* Ba3P2 in P-3m1: r2SCAN (remark: without LO-TO splitting) maximum zone-center phonon frequency (no LO-TO splitting) 197 cm^-1
* TiIr5 in F-43m: SevenNet-l3i5 (machine-learned potential) (remark: without LO-TO splitting) maximum zone-center phonon frequency (no LO-TO splitting) 214 cm^-1
* W2N in P63/mmc, +1.6% biaxial strain parallel to (0001), zero out-of-plane strain: HSE06 (remark: without LO-TO splitting) maximum zone-center phonon frequency (no LO-TO splitting) 571 cm^-1
* Nb8Cd in I4/mmm: SevenNet-0 (machine-learned potential) (remark: without LO-TO splitting) maximum zone-center phonon frequency (no LO-TO splitting) 169 cm^-1
* ZrRh3 in Pm-3m, in the TiRh3 lattice: PBEsol (remark: without LO-TO splitting) maximum zone-center phonon frequency (no LO-TO splitting) 264 cm^-1
* Cs2B12Br12 in R-3: r²SCAN+rVV10 (remark: without LO-TO splitting) maximum zone-center phonon frequency (no LO-TO splitting) 986 cm^-1
* TiAl3 in Pm-3m, 12 GPa: EAM (force field) (remark: without LO-TO splitting) maximum zone-center phonon frequency (no LO-TO splitting) 350 cm^-1
* Ba3SnO5 in P-43m: rigid-ion Morse (force field) (remark: without LO-TO splitting) maximum zone-center phonon frequency (no LO-TO splitting) 781 cm^-1
* FeCo3Ga2 in P4/mmm: r2SCAN (remark: without LO-TO splitting) maximum zone-center phonon frequency (no LO-TO splitting) 302 cm^-1
* LaPtI in P-3m1, +2.25% biaxial strain parallel to (0001), zero out-of-plane strain: MACE-MPA-0+D3(BJ) (machine-learned potential) (remark: without LO-TO splitting) maximum zone-center phonon frequency (no LO-TO splitting) 156 cm^-1
* BeHgZn3S3Te2 in Cm: r2SCAN (remark: without LO-TO splitting) maximum zone-center phonon frequency (no LO-TO splitting) 474 cm^-1
* AgY2AsTe2 in I-4m2: PET-MAD-S 1.6 (machine-learned potential) (remark: without LO-TO splitting) maximum zone-center phonon frequency (no LO-TO splitting) 200 cm^-1
* Ti2Rh in Fd-3m: PET-OMat-S (machine-learned potential) (remark: without LO-TO splitting) maximum zone-center phonon frequency (no LO-TO splitting) 435 cm^-1
* CaMg2Ga2N4 in Cm, in the CaMg2Al2N4 lattice: PBEsol (remark: without LO-TO splitting) maximum zone-center phonon frequency (no LO-TO splitting) 773 cm^-1
* In3P2As in P-4m2: r2SCAN (remark: without LO-TO splitting) maximum zone-center phonon frequency (no LO-TO splitting) 326 cm^-1
* MgCdZn2O4 in I-4m2: LDA (remark: without LO-TO splitting) maximum zone-center phonon frequency (no LO-TO splitting) 552 cm^-1